First-principles data

Pt2ZrO6 (P-31m), temperature: 300, grain: 50 by Boltzmann equation in PET-MAD, on a structure that the potential relaxed and DFT didn't => mean lattice thermal conductivity in grains of 50 nm at 300 K by the Boltzmann equation in a learned potential 10.67 W/(m K)